Ti3Ru (space group Pm-3n, No. 223)
functional: LDA
unit cell volume (8 atoms): 117.8 Å³

W2Ge3 (space group I4/mmm, No. 139)
functional: PBEsol
unit cell volume: 149.7 Å³
number of formula units Z: 2

body-centered tetragonal zinc monoxide
functional: PBEsol
unit cell volume: 99.27 Å³
number of atoms in the cell: 8

HfSiO4 (space group I41/amd)
functional: LDA
unit cell volume (Z = 4): 252.0 Å³
volume per atom: 10.50 Å³

ZrAuZn4 (space group P6/mmm, No. 191)
functional: PBEsol
unit cell volume: 93.77 Å³
number of atoms in the cell: 6

InGa2PAs2 (space group P3m1, No. 156)
functional: PBE
unit cell volume (6 atoms): 148.0 Å³

WTiO4 (space group Cmmm)
functional: r2SCAN
unit cell volume: 129.5 Å³
number of formula units Z: 2
volume per atom: 10.79 Å³

SrZnSi (space group I41md)
functional: r2SCAN
unit cell volume: 283.3 Å³
number of atoms in the cell: 12

Cu4Al (space group Cmmm, No. 65)
functional: PET-OMat-S (machine-learned potential)
unit cell volume (Z = 2): 138.8 Å³

TiMoCN (space group R3m, No. 160)
functional: r2SCAN
unit cell volume (hexagonal axes, Z = 3): 120.4 Å³

SnMn4Se2Te3 (space group I-4m2, No. 119)
functional: r2SCAN
unit cell volume (20 atoms): 631.9 Å³
volume per atom: 31.60 Å³

ZrO2 (space group P42/nmc)
functional: MS1
unit cell volume: 68.73 Å³
number of formula units Z: 2